DFT results

[DFT (PBEsol)] Ta₄TiPt₃ in #65: unit cell volume (16 atoms) = 259.5 Å³, volume per atom = 16.22 Å³